Task: estimate the r2SCAN result for tetragonal Ni2PrB2C in #139.
Answer: superconducting gap Δ neglecting 4f magnetic moments 0.021 meV, London penetration length excluding 4f moments 49 nm, ξ (no 4f moments) 3900 nm, electronic specific heat coefficient γ including electron-phonon enhancement 6.8 mJ/(K² mol of formula units), sum of the spin-up and spin-down DOS at the Fermi energy 0.36 per eV per atom and ħΩ_p 4.7 eV

Q: What does r2SCAN give for tetragonal erbium copper antimonide ErCuSb2 in #129?
A: The superconducting gap Δ neglecting 4f magnetic moments is 0.035 meV, the London penetration length excluding 4f moments is 46 nm, the ξ (no 4f moments) is 3700 nm, the electronic specific heat coefficient γ including electron-phonon enhancement is 4.1 mJ/(K² mol of formula units), the sum of the spin-up and spin-down DOS at the Fermi energy is 0.30 per eV per atom and the ħΩ_p is 5.2 eV.

Q: What does r2SCAN give for hexagonal Pr-Zn compound PrZn5 in #191?
A: The superconducting gap Δ neglecting 4f magnetic moments is 0.18 meV, the spread in the superconducting gap Δ (no 4f moments) is 76 %, the London penetration length excluding 4f moments is 55 nm, the ξ (no 4f moments) is 480 nm, the electronic specific heat coefficient γ including electron-phonon enhancement is 7.2 mJ/(K² mol of formula units) and the sum of the spin-up and spin-down DOS at the Fermi energy is 0.33 per eV per atom.